Computed values

According to WC, Cs$_2$CdHgCl$_6$ (space group No. 225) has a unit cell volume of 1157 Å³ and a number of formula units Z of 4. At the DFT-LDA level, MgIr2Ga2 (space group P4/mbm) shows a volume of the conventional unit cell of 147.4 Å³ and a number of atoms in the cell of 10. At the vdW-DF-cx level, SrTiH$_4$ (space group No. 166) shows a unit cell volume (hexagonal axes) of 188.6 Å³, a number of atoms in the cell of 18 and a volume per atom of 10.48 Å³. According to DFT (PBEsol), CeRh$_2$P$_2$ (space group No. 129) has a unit-cell volume of 158.9 Å³ and a number of formula units Z of 2. At the PET-OMat-S (machine-learned potential) level, CsK$_2$Co$_3$Se$_6$ (space group No. 12) shows a conventional cell volume (24 atoms) of 544.7 Å³ and a volume per atom of 22.70 Å³. At the DFT (r2SCAN) level, TaInF$_6$ (space group No. 225) shows a conventional cell volume of 822.5 Å³ and a number of atoms in the cell of 32. According to PET-OMAD-S (machine-learned potential), Pb2CdBi2 (space group I4/mmm) has a volume of the unit cell of 351.0 Å³ and a number of atoms in the cell of 10. According to DFT (r2SCAN), Rb$_2$OsO$_2$F$_4$ (space group No. 12) has a conventional cell volume of 294.8 Å³ and a number of formula units Z of 2. According to PET-OMat-S (machine-learned potential), FeCo$_2$Ni (space group No. 187) has a unit cell volume of 43.12 Å³ and a number of atoms in the cell of 4. At the DFT (r2SCAN) level, Nb3Rh (space group Pm-3n) shows a volume of the unit cell of 136.3 Å³ and a number of atoms in the cell of 8. According to PET-OMat-S+D3(BJ) (machine-learned potential), YInN$_2$ (space group No. 141) has a cell volume (Z = 4) of 218.1 Å³. At the hybrid DFT (HSE06) level, ScTiAg$_4$ (space group No. 123) shows a unit cell volume (6 atoms) of 107.9 Å³. According to r2SCAN+rVV10, LiLaSb (space group P63/mmc) has a unit cell volume (6 atoms) of 155.0 Å³ and a volume per atom of 25.84 Å³. At the DFT (r2SCAN) level, LiV$_2$N$_3$ (space group No. 63) shows a cell volume V (24 atoms) of 243.1 Å³ and a volume per atom of 10.13 Å³. At the DFT (r2SCAN) level, CoSi (space group No. 12) shows a unit-cell volume of 84.58 Å³ and a number of atoms in the cell of 8. According to DFT (r2SCAN), Nb$_4$CN$_3$ (space group No. 187) has a unit-cell volume of 88.49 Å³, a number of atoms in the cell of 8 and a volume per atom of 11.06 Å³. At the DFT-LDA level, V$_3$CN$_2$ (space group No. 38) shows a unit cell volume of 109.3 Å³ and a number of formula units Z of 2. According to PET-OMat-S (machine-learned potential), HfCu$_2$ (space group No. 191) has a unit cell volume (3 atoms) of 45.16 Å³. According to hybrid DFT (HSE06), K$_2$CN$_2$ (space group No. 12) has a volume of the conventional unit cell (10 atoms) of 182.7 Å³ and a volume per atom of 18.27 Å³. At the DFT (r2SCAN) level, La$_3$Cu$_2$Zn (space group No. 123) shows a conventional cell volume (Z = 1) of 150.0 Å³. At the MACE-MPA-0 (machine-learned potential) level, Sr$_2$ZnO$_3$ (space group No. 71) shows a volume of the unit cell (Z = 2) of 183.4 Å³. According to PET-MAD-S 1.6 (machine-learned potential), Hf$_2$Zr$_3$Ti$_3$Si$_8$ (space group No. 25) has a conventional cell volume of 269.9 Å³ and a number of formula units Z of 1. At the hybrid DFT (HSE06) level, Bi$_2$MgSnO$_6$ (space group No. 146) shows a unit cell volume (hexagonal axes) of 404.1 Å³ and a number of atoms in the cell of 30. According to DFT (PBEsol), B20 MnSi has a cell volume (8 atoms) of 90.23 Å³. According to DFT (r2SCAN), WS3 (space group Pm-3m) has a unit cell volume of 101.2 Å³, a number of atoms in the cell of 4 and a volume per atom of 25.31 Å³. At the DFT (PBEsol) level, delafossite AgInO$_2$ (space group No. 166) shows a unit cell volume (hexagonal axes, 12 atoms) of 175.9 Å³. According to r2SCAN+U, Cu$_3$HfTa$_3$O$_{11}$ (space group No. 15) has a unit cell volume of 857.5 Å³ and a number of atoms in the cell of 72. At the DFT (PBEsol) level, InAl$_3$O$_6$ (space group No. 146) shows a unit cell volume (hexagonal axes) of 284.1 Å³, a number of formula units Z of 3 and a volume per atom of 9.468 Å³. According to SevenNet-l3i5 (machine-learned potential), Cu$_2$HgSiSSe$_3$ (space group No. 8) has a volume of the conventional unit cell (16 atoms) of 358.0 Å³. At the r2SCAN+rVV10 level, Ni$_{23}$Ge$_6$Se$_4$ (space group No. 38) shows a volume of the unit cell of 811.1 Å³ and a number of atoms in the cell of 66. At the PET-OMat-S (machine-learned potential) level, AgCuCdSiTe$_4$ (space group No. 82) shows a conventional cell volume of 487.3 Å³ and a number of atoms in the cell of 16. According to PET-MAD-S 1.6 (machine-learned potential), Y$_3$ScGaInN$_6$ (space group No. 8) has a cell volume V of 312.8 Å³ and a number of atoms in the cell of 24.